## AsSeTe (C2/m, monoclinic), arsenic monovacancy (V_As), in the growth that favours it most
r2SCAN+rVV10 with HSE06 band edges results
remark: further charges may be stable
formation energy with Fermi level in mid gap: -0.01 eV

## NNdNiSi(111) slab (P4/nmm, tetragonal), no spin
PBEsol results
work function: 3.4 eV

## ζ-dimanganese nitride (Pbcn, orthorhombic), neutral manganese monovacancy (V_Mn), Mn-rich
r²SCAN results
defect formation energy: 1.3 eV

## Ru2Ta5V5 (Pmma, orthorhombic), 2 + 2 superlattice
HISS results
theoretical band gap: 0.0 eV

## Mg3MnRh3 (R-3m, rhombohedral)
r2SCAN with spin–orbit coupling results
magnetic anisotropy constant: 0.24 MJ/m³
magnetic anisotropy energy: 0.17 meV per magnetic atom

## Ag2Ga2Se3S (C2), Si on Ga's site
DD-RSH-CAM results
transition level above valence band (+1/0): 2.09 eV
transition level below conduction band (+1/0): 0.02 eV

## FeGeScSe5 (Cmce, orthorhombic)
r2SCAN+rVV10 results
energy of formation: -0.8 eV/atom

## C2Ga2MnMo3 (P3m1, trigonal)
BEEF-vdW results
remark: doubtful: it includes the strain energy of another functional's geometry
energy of formation: -0.1 eV/atom